monoclinic CrAuSe4 (space group #10); DFT-PBEsol; unit cell volume (6 atoms) 127.5 Å³
trigonal BaGaBi (space group #156); PET-MAD-S 1.6 (machine-learned potential); unit cell volume (Z = 1) 102.3 Å³
elpasolite Cs2LiLaBr6 (space group #225); r2SCAN+rVV10; unit cell volume 1402 Å³; number of atoms in the cell 40
Cd3ZnSe4 (space group Pmm2); DFT-PBE; unit cell volume 224.5 Å³; number of formula units Z 1
orthorhombic TaMnIrPt (space group #47); DFT-r2SCAN; unit cell volume (Z = 1) 59.72 Å³
cubic Si3C5 (space group #215); DFT-PBEsol; unit cell volume (Z = 1) 73.07 Å³
orthorhombic K2AgPbBr5 (space group #36); r2SCAN+rVV10; unit cell volume (Z = 4) 1137 Å³; volume per atom 31.57 Å³
tetragonal TaWSi2 (space group #123); MACE-MPA-0 (machine-learned potential); unit cell volume 62.86 Å³; number of formula units Z 1
half-Heusler LuNiSb (space group F-43m); WC; unit cell volume (Z = 4) 236.2 Å³; volume per atom 19.68 Å³
GaAl4N5 (space group I4/m); DFT-HSE06; unit cell volume (20 atoms) 168.6 Å³
orthorhombic BaZnF4 (space group #36); DFT-r2SCAN; unit cell volume 355.7 Å³; number of formula units Z 4
monoclinic TaNb2SbO10 (space group #6); DFT-r2SCAN; unit cell volume 193.6 Å³; number of atoms in the cell 14; volume per atom 13.83 Å³
rhombohedral Zr2CN (space group #166); DFT-r2SCAN; unit cell volume (hexagonal axes) 151.1 Å³; number of formula units Z 3
orthorhombic Ti4MoGeSi2 (space group #44); DFT-PBEsol; unit cell volume 235.8 Å³; number of atoms in the cell 16
hexagonal SiGe (space group #194); DFT-PBEsol; unit cell volume (4 atoms) 70.30 Å³; volume per atom 17.57 Å³
cubic Ca3ZnO (space group #221); SevenNet-0 (machine-learned potential); unit cell volume 113.5 Å³; number of atoms in the cell 5